DFT results

Formula; Space group; Method; Result
tetragonal PtRh2Ru; P4mm; TM; "electronic DOS in a window of about ±0.2 eV centered on the Fermi energy 1.186 states/eV per atom; Fermi-surface average of vF 4.350 10⁵ m/s"
hexagonal ZrSc3B8; P6/mmm; DFT-r2SCAN; "absolute ratio of negative- to positive-Grüneisen mode contributions to thermal expansion at 300 K, calculated with r²SCAN 0.00 %; mean linear thermal expansion coefficient at 300 K within the full quasi-harmonic approximation (r2SCAN) 6.0 10⁻⁶/K"